Calculated properties

SrTm5MgS8 (Immm) / r²SCAN / least plasma energy over polarisations: 3.93 eV / ratio of the second-greatest to the greatest of the three principal plasma energies: 0.95 / share of sunlight that a flat surface absorbs: 53 % / transmittance of daylight through a film 200 nm thick: 12 % / plasmonic quality −ε1/ε2 at 555 nm: 0.00 / reflectance at 555 nm: 7 %
KAu3SnSi2Te6 (P312) / r2SCAN+rVV10 / volume: 31.1 Å³ per atom